Calculated properties

Formula  Space group  Theory  Result
CaLaS2  P4/mmm  r2SCAN  mean Bader basin volume V_Bader of Ca 13.9 Å³; mean Bader basin volume V_Bader of La 22.1 Å³; mean Bader basin volume V_Bader of S 31.0 Å³
Ag₂Ga₂Mg₄Zn  P1̄, #2  r2SCAN  mean Bader basin volume V_Bader of Mg 6.9 Å³; mean Bader basin volume V_Bader of Ag 27.2 Å³; mean Bader basin volume V_Bader of Zn 22.7 Å³; mean Bader basin volume V_Bader of Ga 30.8 Å³
Ba₂O₆PdPo  Fm3̄m, #225  r2SCAN  mean Bader basin volume V_Bader of Ba 22.5 Å³; mean Bader basin volume V_Bader of Pd 11.2 Å³; mean Bader basin volume V_Bader of Po 13.4 Å³; mean Bader basin volume V_Bader of O 13.0 Å³
LaSe₂Sr  P4/mmm, #123  r²SCAN+rVV10  mean Bader basin volume V_Bader of Sr 18.9 Å³; mean Bader basin volume V_Bader of La 24.1 Å³; mean Bader basin volume V_Bader of Se 36.3 Å³
Ca2InGa  P4/mmm  r2SCAN  mean Bader basin volume V_Bader of Ca 15.2 Å³; mean Bader basin volume V_Bader of In 39.5 Å³; mean Bader basin volume V_Bader of Ga 35.0 Å³
Mo₈Ta₃W  P1, #1  r2SCAN  mean Bader basin volume V_Bader of Ta 15.2 Å³; mean Bader basin volume V_Bader of W 17.9 Å³; mean Bader basin volume V_Bader of Mo 16.3 Å³
Al₉Co₂La  P6/mmm, #191  r2SCAN  mean Bader basin volume V_Bader of La 25.2 Å³; mean Bader basin volume V_Bader of Co 34.2 Å³; mean Bader basin volume V_Bader of Al 12.3 Å³
Ba2Ca3Si7  P-62m  r2SCAN  mean Bader basin volume V_Bader of Ba 28.3 Å³; mean Bader basin volume V_Bader of Ca 15.0 Å³; mean Bader basin volume V_Bader of Si 27.8 Å³
NaInW2O8  P2/c  r2SCAN  mean Bader basin volume V_Bader of Na 8.2 Å³; mean Bader basin volume V_Bader of In 11.5 Å³; mean Bader basin volume V_Bader of W 9.0 Å³; mean Bader basin volume V_Bader of O 13.8 Å³
CoNi₃Se₈  C2/m, #12  r²SCAN+rVV10  mean Bader basin volume V_Bader of Ni 10.4 Å³; mean Bader basin volume V_Bader of Co 10.1 Å³; mean Bader basin volume V_Bader of Se 21.9 Å³
Ge₂Mn₂Sc  I4/mmm, #139  r2SCAN  mean Bader basin volume V_Bader of Sc 12.2 Å³; mean Bader basin volume V_Bader of Mn 13.6 Å³; mean Bader basin volume V_Bader of Ge 21.8 Å³
beta-protactinium trihydride  -  r2SCAN  mean Bader basin volume V_Bader of Pa 19.2 Å³; mean Bader basin volume V_Bader of H 6.2 Å³